1. (110) Pt8Zr surface (I4/mmm, #139), d_slab = 11.9 Å: PBEsol electronic density of states near the Fermi level (within about 0.2 eV) 1.001 states/eV per atom